DFT results

r²SCAN+rVV10 predicts that Se4SnTe (No. 12) has a stiffness coefficient c44 of 28.7 GPa, a stiffness coefficient c55 of 11.9 GPa, a stiffness coefficient c66 of 8.5 GPa, a stiffness coefficient c15 of -0.3 GPa, a stiffness coefficient c25 of 0.0 GPa and a stiffness coefficient c35 of -11.3 GPa.

r²SCAN gives Ta5Ga3 (I4/mcm) a stiffness coefficient c11 of 381 GPa, a stiffness coefficient c12 of 116 GPa, a stiffness coefficient c13 of 110 GPa, a stiffness coefficient c33 of 329 GPa, a stiffness coefficient c44 of 60.7 GPa and a stiffness coefficient c66 of 125 GPa.

r²SCAN+rVV10 gives BiSiTe3 (No. 162) a stiffness coefficient c11 of 61.8 GPa, a stiffness coefficient c12 of 21.1 GPa, a stiffness coefficient c13 of 10.8 GPa, a stiffness coefficient c33 of 25.2 GPa, a stiffness coefficient c44 of 8.6 GPa and a stiffness coefficient c15 of 5.1 GPa.

r²SCAN gives the titanium iridium germanide Ti4Ir7Ge6 (No. 229) a stiffness coefficient c11 of 359 GPa, a stiffness coefficient c12 of 151 GPa and a stiffness coefficient c44 of 91.1 GPa.

r²SCAN gives the barium strontium platinum oxide BaSr2PtO6 (No. 14) a stiffness coefficient c46 of -6.4 GPa.

r²SCAN predicts that Ca2AlSn (P21/m) has a stiffness coefficient c11 of 79.0 GPa, a stiffness coefficient c12 of 21.0 GPa, a stiffness coefficient c13 of 25.3 GPa, a stiffness coefficient c22 of 93.0 GPa, a stiffness coefficient c23 of 20.5 GPa and a stiffness coefficient c33 of 64.0 GPa.

r²SCAN+rVV10 gives the sodium lutetium chloride NaLuCl4 (No. 60) a stiffness coefficient c44 of 11.7 GPa, a stiffness coefficient c55 of 13.7 GPa and a stiffness coefficient c66 of 8.0 GPa.

r²SCAN+rVV10 gives C18H14F4N2O2 (No. 2) a stiffness coefficient c45 of 5.0 GPa, a stiffness coefficient c46 of -10.9 GPa and a stiffness coefficient c56 of -7.9 GPa.

r²SCAN gives the copper magnesium gallium selenide CuMg2GaSe4 (No. 121) a stiffness coefficient c11 of 74.5 GPa, a stiffness coefficient c12 of 49.0 GPa, a stiffness coefficient c13 of 48.6 GPa, a stiffness coefficient c33 of 79.4 GPa, a stiffness coefficient c44 of 28.9 GPa and a stiffness coefficient c66 of 34.0 GPa.

r²SCAN+U predicts that Mn2NbO24P6V3 (No. 1) has a stiffness coefficient c45 of 2.6 GPa, a stiffness coefficient c46 of 2.2 GPa and a stiffness coefficient c56 of 2.7 GPa.

r²SCAN gives the Ni-Cu-Zn compound Ni3Cu4Zn2 (No. 12) a stiffness coefficient c11 of 258 GPa, a stiffness coefficient c12 of 149 GPa, a stiffness coefficient c13 of 110 GPa, a stiffness coefficient c22 of 216 GPa, a stiffness coefficient c23 of 152 GPa and a stiffness coefficient c33 of 253 GPa.

r²SCAN predicts that the Nb-Mn-Ir compound Nb3Mn8Ir (No. 156) has a stiffness coefficient c11 of 222 GPa, a stiffness coefficient c12 of 27.1 GPa, a stiffness coefficient c13 of 54.9 GPa, a stiffness coefficient c33 of 271 GPa, a stiffness coefficient c44 of 81.6 GPa and a stiffness coefficient c14 of 0.9 GPa.